| Crystal | Functional | Total magnetic moment [μB/formula unit] |
|---|---|---|
| romarchite (SnO) | DFT-r2SCAN | 0.00 |